According to AFQMC on cohesion (with the RPA's size correction), Cs₂SrTe₂O₇ (P3m1, trigonal) has an auxiliary-field QMC cohesive energy E_coh of 4.00 eV per atom and a relative correlation contribution to the cohesive energy of 51 %.